DFT results

Task: estimate the r2SCAN+rVV10 result for TmTl(111) [Pm$\bar{3}$m] grown on InS(010) [Pnnm].
Answer: shortest nearest-neighbour distance across the interface 2.52 Å and interface dipole potential -3.23 eV